Simulation summary

WC predicts that TiSi in Cmmm (+1.5% uniaxial strain along [001], other dimensions held) has a density of states within about 0.2 eV of the Fermi level of 0.553 states/eV per atom and a mean Fermi velocity of 4.246 10⁵ m/s.
r2SCAN+rVV10 predicts that the (110) surface plane of Ti$_{5}$Pd intermetallic in P4/mmm (4.1 Å film) has a density of states within about 0.2 eV of the Fermi level of 1.121 states/eV per atom.
LDA predicts that Bi$_{2}$O$_{2}$Te in I4/mmm (+1% uniaxial strain along [110]) has a density of states within about 0.2 eV of the Fermi level of 0.065 states/eV per atom.
r2SCAN+SOC gives TiCu2 in P6/mmm a density of states within about 0.2 eV of the Fermi level of 0.662 states/eV per atom.
r2SCAN predicts that W$_{3}$Ta intermetallic in Ama2 (remark: doubtful) has a density of states within about 0.2 eV of the Fermi level of 0.655 states/eV per atom.
OFR2 gives Ag$_{2}$Sb$_{2}$SeS$_{5}$ in Cm (at 3 GPa) (remark: doubtful: the average over energy may be far from the value at the Fermi level itself, and can even change the other way) a density of states within about 0.2 eV of the Fermi level of 0.503 states/eV per atom.
SOGGA gives TiFeIrIn in F-43m a density of states within about 0.2 eV of the Fermi level of 0.276 states/eV per atom and a mean Fermi velocity of 2.132 10⁵ m/s.
PBEsol gives the (11-20) surface of RhCo3Ni2 in P3m1 (6.3 Å film) a density of states within about 0.2 eV of the Fermi level of 1.418 states/eV per atom, a spin polarisation near the Fermi level of -54.99 % and a largest spin moment on one atom of 1.979 μB.
r2SCAN+rVV10 predicts that the (11$\bar{2}$0) surface plane of Ni$_{2}$Cu$_{2}$Al$_{3}$ intermetallic in R3m (6.7 Å film) has a density of states within about 0.2 eV of the Fermi level of 0.641 states/eV per atom.
AM05 predicts that In$_{4}$NAs$_{3}$ in Pmm2 (+0.75% biaxial strain in the (001) plane) has a density of states within about 0.2 eV of the Fermi level of 0.038 states/eV per atom.
r2SCAN gives YNiCu intermetallic in Pmma a density of states within about 0.2 eV of the Fermi level of 0.624 states/eV per atom.
HSE06 predicts that MoZn$_{8}$ intermetallic in I4/mmm (on the lattice of MoPd8) has a density of states within about 0.2 eV of the Fermi level of 0.325 states/eV per atom.
HISS gives the nickel germanide Ni$_{2}$Ge in P6$_{3}$/mmc (+0.5% biaxial strain in the (11-20) plane) a density of states within about 0.2 eV of the Fermi level of 0.360 states/eV per atom, an energy relative to the unstrained cell of 0.359 meV/atom and a mean in-plane stress, positive in tension of 1.142 GPa.
r2SCAN+rVV10 predicts that ZnFeSe2 in P-4m2 (remark: not the ground state) has a density of states within about 0.2 eV of the Fermi level of 0.385 states/eV per atom, a mean Fermi velocity of 2.298 10⁵ m/s, a spin polarisation near the Fermi level of -99.89 % and a largest spin moment on one atom of 3.419 μB.
r2SCAN predicts that Ir7Ni in Fm-3m has a density of states within about 0.2 eV of the Fermi level of 0.804 states/eV per atom, a spin polarisation near the Fermi level of -9.11 % and a largest spin moment on one atom of 1.094 μB.
mTASK predicts that In3GaN3Sb in Pmm2 has a density of states within about 0.2 eV of the Fermi level of 0.115 states/eV per atom.
PBEsol gives Au$_{2}$AgIn intermetallic in I4/mmm a density of states within about 0.2 eV of the Fermi level of 0.313 states/eV per atom, a mean Fermi velocity of 11.82 10⁵ m/s, a shear modulus (Hill average) of 22.21 GPa, a Young's modulus (Hill average) of 62.96 GPa, an elastic constant C11 of 147.5 GPa and an elastic constant C12 of 109.1 GPa.
WC predicts that the calcium magnesium gold silicide CaMgAu$_{2}$Si in I$\bar{4}$m2 has a density of states within about 0.2 eV of the Fermi level of 0.515 states/eV per atom.
WC predicts that the cobalt boride CoB in Pnma (+1.6% biaxial strain in the (001) plane) has a density of states within about 0.2 eV of the Fermi level of 0.249 states/eV per atom.
TM predicts that TiNbWAg intermetallic in Pmmm has a density of states within about 0.2 eV of the Fermi level of 0.896 states/eV per atom and a mean Fermi velocity of 3.515 10⁵ m/s.
r2SCAN gives AgCu$_{2}$Al intermetallic in Pmmn a density of states within about 0.2 eV of the Fermi level of 0.316 states/eV per atom.
OFR2 predicts that cubic BaFeO3 in Pm-3m has a density of states within about 0.2 eV of the Fermi level of 0.228 states/eV per atom, a spin polarisation near the Fermi level of -20.71 % and a largest spin moment on one atom of 2.867 μB.
r2SCAN gives Mo$_{3}$Co$_{3}$Pt$_{2}$ intermetallic in Pmm2 a density of states within about 0.2 eV of the Fermi level of 0.809 states/eV per atom, a spin polarisation near the Fermi level of -25.40 % and a largest spin moment on one atom of 2.046 μB.
PBEsol predicts that ScV2N3 in Immm has a density of states within about 0.2 eV of the Fermi level of 0.614 states/eV per atom, a Drude plasma energy (mean over directions) of 4.901 eV and a resistivity times mean free path, ρλ (mean over directions) of 8.074 10⁻¹⁶ Ω m².